Calculated properties

With r2SCAN, we obtain for VHgTe₂ (P6₃/mmc) a largest atomic magnetic moment of 1.24 Bohr magnetons, a μ0M of 0.00 T and a ferromagnetic stabilization energy relative to the lowest competing magnetic order of -2 meV per magnetic atom.
With r2SCAN, we obtain for ReScRa₂O₆ (Fm3̄m) a principal EFG component Vzz at the Ra site of -0.61 ×10²¹ V/m², a ηQ(Ra) of 0.00, a principal EFG component Vzz at the Sc site of -0.07 ×10²¹ V/m², a ηQ(Sc) of 0.00, a Sc quadrupolar coupling magnitude of 0.348 MHz and a highest pure quadrupole resonance frequency of scandium of 0.075 MHz.
With HSE06 + SOC, we obtain for holes in BeZn₂MgO₄ (I4̄2m) a S at carrier concentration 1e+18 cm⁻³ and T = 900 K of 829 uV/K, a S at carrier concentration 1e+19 cm⁻³ and T = 900 K of 631 uV/K, a S at carrier concentration 1e+20 cm⁻³ and T = 900 K of 434 uV/K and a S at carrier concentration 1e+21 cm⁻³ and T = 900 K of 246 uV/K.
Calculations on electrons in Mo₂Ca₅N₇ (P1̄) with HSE06 + SOC yield a S at carrier concentration 1e+18 cm⁻³ and T = 600 K of -720 uV/K, a S at carrier concentration 1e+19 cm⁻³ and T = 600 K of -522 uV/K, a S at carrier concentration 1e+20 cm⁻³ and T = 600 K of -324 uV/K and a S at carrier concentration 1e+21 cm⁻³ and T = 600 K of -133 uV/K.
Calculations on YLa₂Na₃Se₆ (C2/m) with r2SCAN+rVV10 yield a ΔE_hull of 8 meV atom⁻¹, a cohesive energy of the solid of 4.70 eV/atom and a density ρ of 4.64 g/cm3.
Calculations on NaKAs₂O₆ (C2/c) with r2SCAN yield a ΔE_hull of 29 meV atom⁻¹, a cohesive energy of the solid of 4.09 eV/atom and a density ρ of 3.42 g/cm3.
Calculations on NbZrSrBaO₆ (F4̄3m) with r2SCAN yield an interband contribution to ε2 at 0.5 eV of 0.45, an interband contribution to ε2 at 0.75 eV of 0.12, an interband contribution to ε2 at 1 eV of 0.04, an interband contribution to ε2 at 1.25 eV of 0.02, an interband contribution to ε2 at 1.5 eV of 0.01 and an interband contribution to ε2 at 2 eV of 0.00.
Calculations on a neutral zinc antisite on the tin site (Zn_Sn) (site 2 of 4) in a sheet of ZnSn₄MgO₆ (36-site supercell) with HSE06 (remark: doubtful) yield an electron affinity χ of 2.4 eV.